Calculated properties

crystal; symmetry; theory; result
praseodymium hexaboride; Pm-3m, cubic; B3LYP; "unit cell volume 71.61 Å³; number of atoms in the cell 7"
AgCo2Nb; Fm-3m, cubic; PET-OMat-S (machine-learned potential); "unit cell volume (Z = 4) 221.3 Å³; volume per atom 13.83 Å³"
thallium indium sulfide-III; -; r2SCAN meta-GGA; unit cell volume (Z = 2) 193.3 Å³
Cd3Se4Zn; R3m, rhombohedral; Stillinger-Weber (force field); "unit cell volume (hexagonal axes) 631.7 Å³; number of formula units Z 3"
tungsten(IV) chloride; C2/m, monoclinic; DFT-LDA; unit cell volume (Z = 4) 427.2 Å³
AlCu4; R-3m, rhombohedral; DFT (PBEsol); "unit cell volume (hexagonal axes, 15 atoms) 181.7 Å³; volume per atom 12.11 Å³"
GeSiC; P-3m1; rev-vdW-DF2; "unit cell volume 89.99 Å³; number of formula units Z 2"
Fe2SmZn; Pnma, orthorhombic; DFT (PBE); unit cell volume (Z = 4) 283.2 Å³